DFT results

V5SiC2 (I4/mcm); DFT (r2SCAN); elastic shear modulus 184 GPa; Young modulus 446 GPa
CaO2 (C2/c, monoclinic), O vacancy, at the chemical potentials of the host's decomposition phases; r2SCAN with HSE06 band edges; defect formation energy ΔHD,q (q = 0, EF = EV) 0.76 eV; defect formation energy ΔHD,q (q = -1, EF = EV) 3.01 eV; defect formation energy ΔHD,q (q = -2, EF = EV) 5.51 eV
LiLuSiO4 (Pnma); DFT (r2SCAN); distance between the nearest silicon and oxygen atoms 1.61 Å; distance between the nearest lithium and oxygen atoms 2.15 Å; distance between the nearest lutetium and oxygen atoms 2.17 Å
Cu2AgAu3 (P4/mmm, tetragonal); DFT (r2SCAN); ħω_p 8.36 eV; rms Fermi velocity ⟨v_F²⟩^(1/2) 12.3 ×10⁵ m/s; bulk resistivity × electron mean free path 8.80 ×10⁻¹⁶ Ω m²; plasma frequency along the direction where it is lowest 7.87 eV; maximum Drude plasma frequency 8.59 eV; ρ × λ (best axis) 8.11 ×10⁻¹⁶ Ω m²
CsGeTaS5 (P-1, triclinic); hybrid DFT (HSE06); calculated minimum direct band gap 1.84 eV
ordered Ba1.5Ca0.5SnO3 (P-3m1, trigonal); DFT (r2SCAN); elastic shear modulus 36.1 GPa; Young modulus 91.9 GPa; negative ratio of transverse to axial strain 0.27; density 5.70 g/cm³; K 67.1 GPa; universal anisotropic index 0.49
SrHfS3 (P21/m, monoclinic); DFT (r2SCAN); heat of formation -2.03 eV/atom
LaTaO4(100)/Cu3TaS4(110) junction; r2SCAN+rVV10; interfacial work of separation 0.87 J m⁻²; d_min (film–substrate) 1.96 Å; potential step due to the interface dipole -1.02 eV
HfNiSi3 (P2/m), -0.8% biaxial strain in the (100) plane; hybrid DFT (HSE06); calculated band gap 0.00 eV
Hf3Zr4Fe2 (P-1); DFT (r2SCAN); N_5d(EF) of Hf in states/(eV·Hf atom) 0.83; N_4d(EF) of Zr in states/(eV·Zr atom) 0.91; N_3d(EF) of Fe in states/(eV·Fe atom) 0.71
CoSO3·5H2O (P1, triclinic); r2SCAN+rVV10 (remark: the magnetic order is undecided); maximum local moment m_max 2.59 μ_B; magnetization 0.22 T; ferromagnetic stabilization energy relative to the lowest competing magnetic order 0.0 meV per magnetic atom
C13H8CuF3N2Se (C2/m); r2SCAN+rVV10; main component Vzz of the EFG tensor at N -7.18 ×10²¹ V/m²; EFG asymmetry parameter η at the N site 0.15; magnitude of the N quadrupole coupling constant 3.55 MHz; highest N NQR frequency 2.79 MHz; main component Vzz of the EFG tensor at Cu 2.91 ×10²¹ V/m²; EFG asymmetry parameter η at the Cu site 0.20
Ba3MgSi2 (Ibam, orthorhombic); DFT (r2SCAN) (remark: without LO-TO splitting); highest-frequency Γ mode without LO–TO splitting 239 1/cm
Cs2NiSF6 (I4/mmm, tetragonal); r2SCAN+U; in-plane (ab) electron effective mass 2.6 m₀; c-axis electron effective mass 42 m₀
Ba3YIrO6 (R-3c, rhombohedral); DFT (r2SCAN); main component Vzz of the EFG tensor at O 8.53 ×10²¹ V/m²; EFG asymmetry parameter η at the O site 0.07; magnitude of the O quadrupole coupling constant 5.28 MHz; highest O NQR frequency 1.58 MHz
InAl2PSb2 (Imm2, orthorhombic); GAM; average volume per atom 29.1 Å³/atom
Na3SbTe3 (R3m); MACE-MPA-0 (machine-learned potential) (remark: doubtful: it relaxed to a cell whose proportions differ from the given one's by over 8%); lowest optical-branch frequency at the BZ center (negative for an imaginary mode) 46.74 1/cm
Pt5CuAl4 (P4/mmm, tetragonal); DFT (r2SCAN); average volume per atom 14.2 Å³/atom
Mg2Ir3Sn (R-3m, rhombohedral); DFT (r2SCAN); imaginary part of the interband dielectric function at 0.5 eV 90; imaginary part of the interband dielectric function at 0.75 eV 63; imaginary part of the interband dielectric function at 1 eV 45; imaginary part of the interband dielectric function at 1.25 eV 40; imaginary part of the interband dielectric function at 1.5 eV 28; imaginary part of the interband dielectric function at 2 eV 25
La2Au4Zn3Ge (P-4m2, tetragonal); DFT (r2SCAN) (remark: metallic, and in good metals electrons carry most of the heat); K/G 4.95; longitudinal wave velocity 3.40 km s⁻¹; speed of sound (transverse waves) 1.36 km s⁻¹; Debye velocity 1.54 km s⁻¹; T_Debye 166 K; minimum lattice contribution to the thermal conductivity 0.45 W/m·K
WNiRh6 (C2/m, monoclinic); DFT (r2SCAN); magnitude of the spin contribution to the nickel magnetic moment in the presence of SOC 0.48 μ_B; net spin magnetisation including spin-orbit coupling 0.53 μB per formula unit
ordered As2Se1.5Te1.5 (Cm, monoclinic), (100) biaxial strain, ε = -3%; rVV10; lowest optical-branch frequency at the BZ center (negative for an imaginary mode) 33.54 1/cm
Ba2PdAg3 (Fmmm); DFT (r2SCAN); 5p orbital population per Ba atom (occupied states) 6.0; barycentre of the filled part of the Ba 5p band referenced to the Fermi energy -13.90 eV; 4d orbital population per Pd atom (occupied states) 9.7; barycentre of the filled part of the Pd 4d band referenced to the Fermi energy -2.10 eV; 4d orbital population per Ag atom (occupied states) 9.9; barycentre of the filled part of the Ag 4d band referenced to the Fermi energy -4.78 eV
CoFe3In4O12 (P21/m, monoclinic); r2SCAN+U; elastic shear modulus 74 GPa; Young modulus 197 GPa